Computed values

Task: estimate the the study of a defect (r2SCAN, against HSE06's band edges) result for interstitial Au in PdSe (space group P42/mbc).
Answer: E_f(defect) at E_F = (E_V + E_C)/2 for the most favorable chemical potentials 0.94 eV and energy to form the interstitial from its elemental reservoir at a mid-gap Fermi level 0.94 eV

Task: estimate the r2SCAN+rVV10 result for v_Br^0 in rhombohedral Ba8As4Br3Cl (space group R-3m, rhombohedral) (Br-rich conditions).
Answer: unrelaxed defect formation energy 4.33 eV and change in total magnetic moment 1 Bohr magnetons